First-principles data

- Cs2SrH2F2 (space group I4/mmm): r2SCAN+rVV10 shifted to the HSE06 gap direct-transition absorption onset at α = 1 × 10⁴ cm⁻¹ 4.81 eV, calculated absorption onset energy minus bandgap 0.16 eV, direct-transition absorption onset at α = 10 × 10⁴ cm⁻¹ 5.53 eV, absorption coefficient at 589 nm from direct transitions 0.00 per μm, ideal solar cell efficiency η (thickness L = 0.5 μm, direct absorption) 0.0 %